Simulation summary

r²SCAN+rVV10 predicts that SrTl3Na3I8 (R-3m, #166) has a field gradient Vzz (Sr) of 0.67 ×10²¹ V/m², a field gradient's asymmetry (Sr) of 0.00, a quadrupole coupling size (Sr) of 4.94 MHz and a highest NQR line (Sr) of 0.823 MHz.